We ran PBEsol on BaAs2 (space group C2/c) and found that its unit cell volume is 330.2 Å³, its number of atoms in the cell is 12 and its volume per atom is 27.51 Å³.
We ran AM05 on ScNi2 (space group Fd-3m) and found that its conventional cell volume (Z = 8) is 315.4 Å³ and its volume per atom is 13.14 Å³.